r²SCAN+rVV10 run on P4O6S (P21/c, no. 14) finished: average Bader volume of P = 11.7 Å^3, average Bader volume of O = 15.5 Å^3, average Bader volume of S = 32.7 Å^3